First-principles data

- Al1 B1 O3 [C2/c]: r2SCAN density 2.68 g/cm³, energy above competing phases 87 meV/atom, cohesive energy 6.51 eV/atom
- VOF3 [P21/c], interstitial H: HSE06 transition level above valence band (+1/0) 3.39 eV, transition level below conduction band (+1/0) 2.00 eV